Simulation summary

r2SCAN gives tetragonal In5LaSc4 (space group P4/mmm) an elastic stiffness C11 of 70.2 GPa, an elastic stiffness C12 of 64.4 GPa, an elastic stiffness C13 of 60.7 GPa, an elastic stiffness C33 of 85.0 GPa, an elastic stiffness C44 of 56.8 GPa and an elastic stiffness C66 of 55.4 GPa.

r2SCAN gives tetragonal AgFeZn2 (space group P4/mmm) an elastic stiffness C11 of 218 GPa, an elastic stiffness C12 of 42.3 GPa, an elastic stiffness C13 of 101 GPa, an elastic stiffness C33 of 139 GPa, an elastic stiffness C44 of 58.4 GPa and an elastic stiffness C66 of 5.7 GPa.

r2SCAN gives cubic Ge2In6O9Pt (space group Fm-3m) an elastic stiffness C11 of 192 GPa, an elastic stiffness C12 of 114 GPa and an elastic stiffness C44 of 72.2 GPa.

r2SCAN gives monoclinic AgO6WZn2 (space group C2/m) an elastic stiffness C46 of -20.4 GPa.

r2SCAN predicts that Pb2Zn3(PO4)2(TeO3)2 (space group P21/c) has an elastic stiffness C11 of 137 GPa, an elastic stiffness C12 of 51.9 GPa, an elastic stiffness C13 of 62.6 GPa, an elastic stiffness C22 of 84.3 GPa, an elastic stiffness C23 of 40.5 GPa and an elastic stiffness C33 of 109 GPa.

r2SCAN gives NbSbO5 (space group C2/c) an elastic stiffness C46 of 3.5 GPa.

r2SCAN+rVV10 gives Rb2YBiSe4 (space group P2/m) an elastic stiffness C46 of 12.3 GPa.

r2SCAN gives MgAg4As2 (space group R-3m) an elastic stiffness C11 of 108 GPa, an elastic stiffness C12 of 98.8 GPa, an elastic stiffness C13 of 56.1 GPa, an elastic stiffness C33 of 82.1 GPa, an elastic stiffness C44 of 9.0 GPa and an elastic stiffness C14 of 5.8 GPa.

r2SCAN gives ErMn2Si2 (space group I4/mmm) an elastic stiffness C11 of 216 GPa, an elastic stiffness C12 of 112 GPa, an elastic stiffness C13 of 76.1 GPa, an elastic stiffness C33 of 235 GPa, an elastic stiffness C44 of 106 GPa and an elastic stiffness C66 of 123 GPa.

r2SCAN predicts that orthorhombic AuK3Sn4 (space group Pmmn) has an elastic stiffness C11 of 24.7 GPa, an elastic stiffness C12 of 10.4 GPa, an elastic stiffness C13 of 6.9 GPa, an elastic stiffness C22 of 22.1 GPa, an elastic stiffness C23 of 8.5 GPa and an elastic stiffness C33 of 68.2 GPa.

r2SCAN predicts that rhombohedral Ge7P12Sr (space group R-3) has an elastic stiffness C15 of -7.3 GPa.

r2SCAN gives monoclinic AuO3Sb (space group C2/m) an elastic stiffness C46 of 2.2 GPa.